First-principles data

- AsBeLi (P4/nmm): HSE06 with spin–orbit coupling intrinsic carrier concentration at 900 K 5.5e+15 cm^-3
- Cu2B2Se3S (C2): r2SCAN with spin–orbit coupling intrinsic carrier concentration at 900 K 2.2e+15 cm^-3
- AgBi2ClSe3 (P21/m): r2SCAN with spin–orbit coupling (remark: The undoped crystal's own electrons and holes change the coefficient by 10 μV/K or more up to 10¹⁸ per cm³ at 600 K and up to 10¹⁹ at 900 K, and the second set's often at heavier doping and lower temperature too. Those values hang on the gap, and on giving electrons and holes the same relaxation time. r2SCAN usually makes a gap too narrow. HSE06 gives these bands a gap of 0.81 eV) intrinsic carrier concentration at 300 K 1e+15 cm^-3, intrinsic carrier concentration at 600 K 6.1e+17 cm^-3, intrinsic carrier concentration at 900 K 7.2e+18 cm^-3
- vacancy-ordered double perovskite Cs2I6Sn: HSE06 with spin–orbit coupling intrinsic carrier concentration at 600 K 7.8e+16 cm^-3, intrinsic carrier concentration at 900 K 1.3e+18 cm^-3